[PBEsol, from the optical spectrum] In₂PdPt [Fm-3m, No. 225], wavelength: 800, thickness: 10: plasma energy of the free electrons = 7.63 eV
[PBEsol, from the optical spectrum] SrTl₄ [I4/m, No. 87], wavelength: 800, thickness: 10: plasma energy of the free electrons = 5.32 eV
[r2SCAN, from the optical spectrum] MgVPt2 [P4/mmm]: plasma energy of the free electrons = 3.66 eV
[PBEsol, from the optical spectrum] CaGe₂Pt₂ [P4/nmm, No. 129], wavelength: 633, thickness: 10: plasma energy of the free electrons = 4.77 eV